DFT results

Ba3IrO6 (R-3) by HSE06 => theoretical smallest direct gap 1.95 eV
Fe4OF7 (Cm) by HSE06 => theoretical smallest direct gap 2.15 eV
RaSrHfSnO6 (F-43m) by HSE06 => theoretical smallest direct gap 5.57 eV, bandgap calculated with spin–orbit coupling (SOC) 5.57 eV, theoretical minimum direct band gap with spin-orbit coupling 5.57 eV
Ba2Ho(BO3)2Cl (P21/m) by HSE06 (remark: 4f levels left out) => theoretical smallest direct gap 5.92 eV
Sr3Cu2Sc2O5S2 (I4/mmm) by HSE06+D3 => theoretical smallest direct gap 3.40 eV; vs experiment: optical gap 3.1 eV (polycrystal, direct, bulk sample)
C22H30MgO10 (P-1) by HSE06 => theoretical smallest direct gap 4.47 eV, bandgap calculated with spin–orbit coupling (SOC) 4.47 eV
K2SiSeS2 (C2/m) by r²SCAN+rVV10 => theoretical smallest direct gap 2.95 eV
ScInAl2O6 (R3) by HSE06 => theoretical smallest direct gap 5.30 eV
C10H8Cl4N2Zn (P-1) by HSE06 => theoretical smallest direct gap 4.49 eV, bandgap calculated with spin–orbit coupling (SOC) 4.49 eV
Ce(OH)2Cl (P21/m) by r²SCAN+U => theoretical smallest direct gap 1.91 eV
KPbCrCl6 (P312) by HSE06 => theoretical smallest direct gap 3.43 eV, bandgap calculated with spin–orbit coupling (SOC) 3.36 eV
Ba4NiRe2O12 (R-3m) by HSE06 => theoretical smallest direct gap 3.39 eV, bandgap calculated with spin–orbit coupling (SOC) 3.35 eV
BaYF5 (P21/m) by HSE06 => theoretical smallest direct gap 8.87 eV, bandgap calculated with spin–orbit coupling (SOC) 8.83 eV
SiS2 (I-42d) by HSE06 => theoretical smallest direct gap 4.01 eV, ρ_calc 1.14 g/cm³, energy relative to the most stable decomposition products 20 meV/atom; vs experiment: SiS2 (Ibam): density 2020 kg/m³ (298 K)
neodymium disulfide (P21/c) by HSE06 (remark: 4f levels left out) => theoretical smallest direct gap 1.74 eV
CeTi2O5 (P-1) by HSE06 => theoretical smallest direct gap 0.89 eV
KLu(CO3)2 (C2/c) by HSE06 => theoretical smallest direct gap 6.44 eV, bandgap calculated with spin–orbit coupling (SOC) 6.44 eV
C15H10ClFO2S (P-1) by HSE06 => theoretical smallest direct gap 3.36 eV, bandgap calculated with spin–orbit coupling (SOC) 3.36 eV
TlAg2SrF8 (P2/m) by HSE06 => theoretical smallest direct gap 0.33 eV
RbGaGeSe3 (Cmcm) by r²SCAN+rVV10 => theoretical smallest direct gap 1.00 eV
Li2Sc2HfS6 (C2/m) by r2SCAN => theoretical smallest direct gap 2.28 eV, bandgap calculated with spin–orbit coupling (SOC) 1.72 eV
CsGa2H3P2O10 (P21/c) by HSE06 => theoretical smallest direct gap 6.55 eV, bandgap calculated with spin–orbit coupling (SOC) 6.55 eV
RaSr2Po3 (P-3m1) by HSE06 => theoretical smallest direct gap 2.24 eV, bandgap calculated with spin–orbit coupling (SOC) 1.36 eV, theoretical minimum direct band gap with spin-orbit coupling 1.43 eV
BaAg2VSe3S (P1) by HSE06 => theoretical smallest direct gap 0.10 eV